HfMgSiO₅ (Cc, monoclinic), with the lattice vectors of MgTiSiO₅ | r2SCAN | mean electronic relative permittivity: 3.241 | long-wavelength refractive index (mean over directions): 1.800
RhNa₂ (Fm-3m, cubic) | HSE06 (remark: doubtful: the run may have ended in a false, metastable or unconverged electronic or spin state) | formation energy: 0.7 eV per atom
Mg₂Rb₃H₇ (I4/mmm, tetragonal) | r2SCAN | electron mass (in the ab plane): 0.65 m_e | electron mass (along c): 9.8 m_e
AlB₂N₃ (I-4m2, tetragonal), under 6 GPa | PET-MAD-S 1.6 (machine-learned potential) | volume: 7 Å³ per atom
C (Fd-3m, cubic), substitutional B complexed with substitutional Sn | HSE06 | binding energy (positive if they attract) (Fermi level at the valence band's top): 2.64 eV | binding energy (positive if they attract) (Fermi level at mid-gap): -1.07 eV | binding energy (positive if they attract) (Fermi level at the conduction band's bottom): -1.07 eV | binding energy (positive if they attract) (between neutral defects): 1.37 eV
cubic FeS₂(100) grown on cubic PbTiO₃(100) | r²SCAN+rVV10 with HSE06 band edges | valence offset (film less substrate): -0.653 eV | conduction offset (film less substrate): -1.12 eV
Fe2Pd6B (Fm-3m) | r2SCAN | log moment slope with log volume: 0.16 | hydrostatic bulk modulus: 177 GPa
Sn₈Ge₁₅ReO₄₈ (010) surface (P1, triclinic) | r2SCAN (remark: perhaps lowered by a distortion) | surface energy: 0.9 J/m²
bismoclite (BiOCl), S dopant on a Cl site | r²SCAN+rVV10 with HSE06 band edges (remark: further charges may be stable) | unpaired electrons (charge +3): 2 | unpaired electrons (charge +1): 0.00 | unpaired electrons (charge -1): 0.00
SnGa₂MgN₄ (I-42m, tetragonal) | Boltzmann equation in r²SCAN+rVV10 | share of the lattice thermal conductivity that is tunnelling between modes at 300 K by the Boltzmann equation in r2SCAN: 0.21 % | ratio of the best direction's lattice thermal conductivity to the worst's at 300 K by the Boltzmann equation in r2SCAN: 1.00 | lattice thermal conductivity in its worst direction at 300 K by the Boltzmann equation in r2SCAN: 69.81 W/(m K) | mean width of the phonons, as a share of their frequency, at 300 K by the Boltzmann equation in r2SCAN: 0.39 % | mean lattice thermal conductivity at 300 K by the Boltzmann equation in r2SCAN: 69.90 W/(m K)
MoTa₂ (P4/nmm, tetragonal) | the bands' velocities (r²SCAN, with PBEsol's spin-orbit correction) | plasma energy in r2SCAN, with any correction for spin-orbit coupling: 7.13 eV
PtIrScAg (F-43m, cubic) | PBEsol | lowest optical phonon at the zone centre (negative if imaginary): 101.9 cm⁻¹
UInCl₆ (R-3, rhombohedral) | r²SCAN+U | formation energy: -1.7 eV per atom
Mn₃Si (I4/mmm, tetragonal) | r2SCAN | electrons per atom (filled shells, Mn 3d): 5.8 | band centre from the Fermi level (filled shells, Mn 3d): -2.69 eV | electrons per atom (filled shells, Si 3p): 3.3 | band centre from the Fermi level (filled shells, Si 3p): -4.37 eV
In₂MgSc₅ (111) surface (Amm2, orthorhombic) | r2SCAN | surface energy: 1.3 J/m²
VSrRbS₄ (P2₁/m, monoclinic) | r²SCAN+rVV10 | elastic constant (C46): -3.5 GPa
Al₃Ru (112) surface (I4/mmm, tetragonal) | r2SCAN | surface energy: 1.0 J/m²
Ga₅In₃P₆As₂ (R3m, rhombohedral) | r2SCAN (remark: doubtful: it includes the strain energy of another functional's geometry) | formation energy: -0.4 eV per atom
ordered PtTe₀.₅Se₁.₅ (C2/m, monoclinic) | r²SCAN+rVV10 | bulk modulus: 37 GPa
La₈Sb₃Te₄Se (R-3m, rhombohedral) | r²SCAN+rVV10 | unscreened plasma energy of free electrons: 3.33 eV | least unscreened plasma energy over polarisations: 3.19 eV | lowest plasmon: 1.38 eV | width of clear window above plasmon: 0.00 eV | sunlight absorbed by an opaque piece: 60 % | daylight through a 10 nm film: 58 %
Zr2Ta3Rh (P63/mmc) | r2SCAN | mean Bader charge (Zr): 1.33 e | mean Bader charge (Ta): -0.23 e | mean Bader charge (Rh): -1.95 e
MgSr₄Sb₃O₁₂ (Im-3m, cubic) | r2SCAN | shear modulus: 90.0 GPa | Young's modulus: 223 GPa | Poisson ratio: 0.24 | density: 5.83 g/cm³ | hydrostatic bulk modulus: 144 GPa | universal anisotropy index: 0.02
FeMnV₆ (I4/mmm, tetragonal) | r2SCAN | field gradient Vzz (Mn): -3.41 ×10²¹ V/m² | field gradient's asymmetry (Mn): 0.00 | quadrupole coupling size (Mn): 27.2 MHz | highest NQR line (Mn): 8.17 MHz | field gradient Vzz (Fe): -2.10 ×10²¹ V/m² | field gradient's asymmetry (Fe): 0.00
In₂LaRbCl₆ (R3, rhombohedral) | r²SCAN+rVV10 | hole mass (in the ab plane): 3.8 m_e | hole mass (along c): 5.4 m_e
β-MgSO₄, p-type transport | HSE06 + spin-orbit coupling | Seebeck coefficient at 600 K (doping 1e+18 per cm³): 764 μV/K | Seebeck coefficient at 600 K (doping 1e+19 per cm³): 566 μV/K | Seebeck coefficient at 600 K (doping 1e+20 per cm³): 368 μV/K | Seebeck coefficient at 600 K (doping 1e+21 per cm³): 174 μV/K
ZrHfN₂O (I4mm, tetragonal) | SevenNet-0 (machine-learned potential) | lowest optical phonon at the zone centre (negative if imaginary): 143.7 cm⁻¹
MgRhPtSn (I-4m2) | r2SCAN | states at the Fermi level per eV per atom of its element (Rh 4d): 0.36 | states at the Fermi level per eV per atom of its element (Pt 5d): 0.17 | states at the Fermi level per eV per atom of its element (Sn 5s): 0.045 | states at the Fermi level per eV per atom of its element (Sn 5p): 0.29
BaCaSe2 (R-3m) | r²SCAN+rVV10 | energy above hull: 40 meV/atom | cohesive energy: 4.79 eV/atom | density: 4.54 g/cm³
Ir₂TiZrSb₂ (Pm, monoclinic) | r2SCAN | electrons per atom (filled shells, Zr 4d): 3.0 | band centre from the valence band top (filled shells, Zr 4d): -2.30 eV | electrons per atom (filled shells, Ti 3d): 2.8 | band centre from the valence band top (filled shells, Ti 3d): -1.66 eV | electrons per atom (filled shells, Ir 5d): 8.1 | band centre from the valence band top (filled shells, Ir 5d): -2.89 eV
InZnIr₂ (Fm-3m, cubic) | r2SCAN | absorption of a small sphere in water (400 to 700 nm): 18 μm²/μm³ | absorption of a small sphere in water (700 to 1350 nm): 8.1 μm²/μm³
amorphous Sb39Ge21Se40 | r²SCAN+rVV10 (remark: a learned potential made the glass; this method failed its lab check; its conductivities tend to be low) | Allen-Feldman thermal conductivity (600 K): 0.162 W/(m K)
Al₃Mn (Pnma, orthorhombic) | r2SCAN | shear modulus: 61 GPa | Young's modulus: 149 GPa